Computed values

| formula | space group | case | measured | theory | remark | result |
|---|---|---|---|---|---|---|
| trigonal La₂RhZn₆ | P3̄m1, No. 164 | - | - | r²SCAN | - | plasma frequency 3.65 eV; rms Fermi velocity 3.99 ×10⁵ m/s; resistivity times mean free path 16.1 ×10⁻¹⁶ Ω m²; lowest plasma frequency 3.60 eV; highest plasma frequency 3.68 eV; resistivity times mean free path along best axis 15.9 ×10⁻¹⁶ Ω m² |
| Ca(OH)₂/HgI₂ van der Waals heterostructure | - | - | - | HSE06 with r²SCAN's spin-orbit shift | - | calculated lower sheet's gap 2.56 eV; calculated upper sheet's gap 5.13 eV |
| SrBi5O9 | P1 | - | - | r²SCAN+rVV10 | - | bulk modulus 56 GPa |
| cubic PtCu₃ | Pm3̄m, No. 221 | uniaxially strained by +1.5% along [110] | - | LDA (VWN) | - | density of states within about 0.2 eV of the Fermi level 0.467 states/eV per atom |
| monoclinic Ag₂In₂TeSe₃ | C2, No. 5 | silver monovacancy, under the most favorable growth conditions for the defect | - | r²SCAN+rVV10 with HSE06 band edges | - | formation energy with Fermi level in mid gap 0.41 eV |
| monoclinic CsRb₂NbSe₃Te | Cm, No. 8 | - | - | r²SCAN+SOC | - | calculated band gap 1.98 eV |
| orthorhombic Ta₃Co₄Ge₄ | Immm, No. 71 | - | - | optB86b-vdW | doubtful: it includes the strain energy of another functional's geometry | energy of formation -0.29 eV/atom |
| cubic ordered Hg₀.₂₅Cd₀.₇₅F₂ | Pm3̄m, No. 221 | - | - | r²SCAN | - | distance to the next valence band 0.05 eV |
| tetragonal Ta₂Se(001) on tetragonal HgCdTe₂(001) [zincblende (100)] | - | - | - | r²SCAN+rVV10 | - | shortest distance across 3.11 Å; interface dipole -0.47 eV |
| cubic Dy₂Tc₂O₇ | Fd3̄m, No. 227 | - | - | r²SCAN shifted to the HSE06 gap | - | onset of direct absorption at 10 per μm 3.40 eV; direct absorption at 589 nm 0.00 per μm; efficiency of an ideal solar cell 0.5 μm thick by direct absorption 4.1 % |
| monoclinic YNi₃ZnAl | P2/m, No. 10 | - | - | r²SCAN | - | energy of formation -0.49 eV/atom |
| BaF2 | P-62m | - | BaF2 (8-coordinated Ba): refractive index = 1.475 (at 589 nm); BaF2 (Fm-3m): electronic permittivity = 2.09 | r²SCAN shifted to the HSE06 gap | - | refractive index at long wavelengths 1.56; electronic permittivity 2.43; refractive index at 589 nm 1.57; birefringence at long wavelengths 0.009; birefringence at 589 nm 0.009; Abbe number 90 |